DFT results

SOGGA gives TaNbCo4 (space group P-3m1) (ordered, space group P-3m1, 62% unlike pairs) (remark: doubtful: it includes the strain energy of another functional's geometry) a ΔE vs. P63mc order of -3.192 meV per atom.